compound, symmetry, case, functional, result, measured
ZnO (zinc(II) oxide), P3m1, "+3.6% biaxial strain in the (0001) plane, other dimensions held", BLYP, reciprocal of the direction-averaged inverse hole effective mass 0.462 mₑ; E(ε) − E(0) 31.10 meV per atom; mean in-plane stress σ_∥ (positive = tensile) 9.983 GPa, "unstrained ZnO (wurtzite, P63mc): hole mass = 0.59 m_e"
PdCd3, Fmmm, -, WC, electronic DOS in a window of about ±0.4 eV centered on the Fermi energy 0.296 states/eV per atom, -
Ti4GaGe7, I-4m2, -, DFT-r2SCAN, density of states at the Fermi level 0.21 per eV per atom, -
rhombohedral GeTe (11-20)/TlInTe2 (110) heterojunction, -, -, r²SCAN+rVV10 with HSE06 band edges, hole barrier from GeTe into TlInTe2 0.402 eV; electron barrier from TlInTe2 into GeTe 0.194 eV, -
(1 0 0)-oriented InV3O9 surface, C2/c, terminated by a half-occupied layer of In over O, DFT-r2SCAN, theoretical E_g(surface) 2.65 eV, -
hexagonal niobium diboride, -, "Y substitutional on Nb (Y_Nb), 12.5% Y", EV93, electronic DOS in a window of about ±0.4 eV centered on the Fermi energy 0.326 states/eV per atom, -
FeTi2Si2, P4/mbm, -, PET-OMat-S (machine-learned potential), formation enthalpy -0.70 eV atom⁻¹, -
V5Ga5Al2, C2/m, -, DFT-r2SCAN, V_zz(Al) 2.80 ×10²¹ V/m²; electric field gradient asymmetry η at the aluminum nucleus 0.96; abs(C_Q) for Al 9.91 MHz; Al NQR frequency ν_NQR (highest line) 2.64 MHz, -